First-principles data

formula	symmetry	system	theory	remark	result
SrCuAuSi2	I-4m2	-	DFT (r2SCAN)	-	real part of the dielectric constant at a wavelength of 633 nm 3.0; imaginary part of the dielectric function at 633 nm 8.8
Nb3C	Pmmn	interstitial P	DFT (r2SCAN)	-	M$_{tot}$(host cell + one P atom) − M$_{tot}$(host cell) 0.00 Bohr magnetons
orthorhombic SmF$_3$	Pnma	-	DFT (r2SCAN)	-	K/G 2.25; longitudinal sound velocity 5.48 km s⁻¹; S-wave velocity V$_S$ 2.90 km s⁻¹; average sound velocity 3.24 km s⁻¹; Debye temperature θ$_D$ 412 K; minimum phonon thermal conductivity 1.1 W/mK
GdPd3B	Pm-3m	-	PBEsol+DMFT	-	maximum dynamically screened moment of a d shell in the paramagnetic state 0.029 Bohr magnetons; largest equal-time local magnetic moment of any d shell 0.791 Bohr magnetons; mass enhancement m*/m 1.020
(10$\bar{1}$0) hexagonal Zr$_2$NiZn$_3$ surface	P6$_3$/mmc	thickness t = 8.8 Å	hybrid DFT (HSE06)	-	calculated band-gap energy 0.00 eV
SrMgIn	Pnma	-	DFT (r2SCAN)	-	second-order elastic constant C$_{11}$ 56.4 GPa; second-order elastic constant C$_{12}$ 22.6 GPa; second-order elastic constant C$_{13}$ 20.8 GPa; second-order elastic constant C$_{22}$ 63.5 GPa; second-order elastic constant C$_{23}$ 25.9 GPa; second-order elastic constant C$_{33}$ 46.1 GPa
Sm(HSeO3)(SeO3)·2H2O	P212121	-	r2SCAN+rVV10	-	m$_{dh}$* 7.8 m₀; effective density of states in the valence band at 300 K 5.5e+20 cm⁻³; energy separation between the two highest valence bands 0.00 eV
monoclinic PNO$_2$Br$_6$	C2/m	-	DFT (LDA)	doubtful	electron effective mass 5.15 m₀
triclinic Cr$_2$WF$_8$	P$\bar{1}$	-	r2SCAN+U	-	magnetic moment per atom 0.00 Bohr magnetons per atom
rhombohedral Ti$_7$Sn$_4$	R$\bar{3}$m	-	PET-OMAD-S (machine-learned potential)	-	mean atomic volume 18.4 Å^3/atom
cubic MnCoPdAl	F$\bar{4}$3m	-	DFT (r2SCAN)	-	plasma energy ħω_p 5.71 eV; √⟨v_F²⟩ 8.53 ×10⁵ m/s; product of electrical resistivity ρ and carrier mean free path λ 13.6 ×10⁻¹⁶ Ω m²; spin polarization of the current 96 %
orthorhombic BaNb$_2$O$_6$	Pbam	hole carriers	HSE06 + SOC	-	thermoelectric power at 600 K and a carrier density of 1e+18 cm⁻³ 759 μV K⁻¹; thermoelectric power at 600 K and a carrier density of 1e+19 cm⁻³ 561 μV K⁻¹; thermoelectric power at 600 K and a carrier density of 1e+20 cm⁻³ 364 μV K⁻¹; thermoelectric power at 600 K and a carrier density of 1e+21 cm⁻³ 174 μV K⁻¹
hexagonal HfTiCN	P$\bar{6}$m2	-	DFT (r2SCAN)	-	calculated band-gap energy 0.00 eV
tetragonal CuIn$_5$Se$_8$	P$\bar{4}$2m	evaluated at temperature T = 600 K	r2SCAN+rVV10	-	grain-interior phonon thermal conductivity parallel to a at 100 nm grain size 1.2 W/mK; single-grain lattice thermal conductivity κ$_l$ (b axis, 100 nm grain) 1.2 W/mK; intragranular κ$_{lat}$ along the c axis (grain size 100 nm) 0.91 W/mK
triclinic Sc$_2$WTe$_5$	P1	-	r2SCAN+rVV10	-	D$_{calc}$ 6.60 g/cm^3; decomposition energy (negative if stable) 30 meV/atom; cohesion energy 4.58 eV atom⁻¹; N(E$_F$) 0.14 per eV per atom
tetragonal ZrGe$_4$SiN$_8$	I$\bar{4}$	-	SCAN+rVV10	-	electron effective mass 0.27 m₀
rhombohedral In$_4$Te$_2$SeS	R3m	point defect Sb$_\text{Te}$ (site 1 of 2), 1 of 8 replaced	SevenNet-0+D3(BJ) (machine-learned potential)	-	substitution energy 0.99 eV
MoNi9Ge2	P4/mmm	-	DFT (r2SCAN)	-	ρλ product along the least favorable axis 30.8 ×10⁻¹⁶ Ω m²
orthorhombic AlB$_2$N$_3$	Imm2	+1% equibiaxial strain in (010)	hybrid DFT (HSE06)	-	calculated minimum direct band gap 4.899 eV
rhombohedral Ta$_3$Mo$_2$	R$\bar{3}$m	-	DFT (r2SCAN)	-	formation enthalpy -0.18 eV atom⁻¹
rhombohedral KPuO$_2$	R$\bar{3}$m	-	DFT (r2SCAN)	-	m*$_{DOS}$ (electrons) 11 m₀; CB effective density of states at 300 K 8.7e+20 cm⁻³; gap to the next-higher conduction band in the same spin channel 0.16 eV; spin splitting between the conduction band edges 0.59 eV; effective mass of holes 1.4 m₀; m$_{dh}$* 1.5 m₀
orthorhombic Li$_2$CuO$_2$	Immm	-	DFT (r2SCAN)	-	largest phonon frequency in the Brillouin zone 688 1/cm; highest Γ-point LO phonon wavenumber 668 1/cm; mean phonon frequency 393 1/cm; θ$_D$ (from mean phonon frequency) 753 K; widest gap in the phonon density of states 0 1/cm; vibrational energy at 0 K 73.0 meV/atom
KAgO2	C2/c	-	HSEsol+SOC	without LO-TO splitting	highest-frequency Γ mode without LO–TO splitting 635 1/cm
tetragonal SrAl$_4$Sb$_2$O$_{12}$	I4/m	-	DFT (r2SCAN)	-	zz component of the Sr electric-field-gradient tensor in its principal axis system 7.97 ×10²¹ V/m²; Sr quadrupolar asymmetry parameter η$_Q$ 0.00; Sr quadrupolar coupling constant C$_Q$ (absolute value) 58.8 MHz; highest Sr NQR frequency 9.80 MHz; zz component of the Al electric-field-gradient tensor in its principal axis system 0.78 ×10²¹ V/m²; Al quadrupolar asymmetry parameter η$_Q$ 0.22